First-principles data

Q: What does HSE06 give for Anh-B (Mg$_{14}$O$_{24}$Si$_5$) (biaxially strained by -1% in the (001) plane)?
A: The maximum first-shell bond length around magnesium is 2.185 Å and the strain perpendicular to the (001) plane is 0.574 %.